Simulation summary

KScTe₂ in P6₃/mmc by r2SCAN+rVV10 → magnetic moment per atom 0.00 μB/atom
CoFeVO₅ in C2/c by r2SCAN+U → magnetic moment per atom 0.00 μB/atom
CaPa₂N₄ in Fd-3m by r2SCAN → magnetic moment per atom 0.00 μB/atom
CrHSeS in I4₁md by PBE → magnetic moment per atom 0.75 μB/atom